{"formula": "ZrNbSb", "sg": "I4/mmm", "xc": "DFT (r2SCAN)", "remark": "metallic, and in good metals electrons carry most of the heat", "bulk over shear modulus": 3.11, "longitudinal sound speed [km/s]": 4.88, "transverse sound speed [km/s]": 2.32, "mean sound speed [km/s]": 2.61, "Debye temperature [K]": 280, "minimum lattice thermal conductivity [W/(m K)]": 0.69}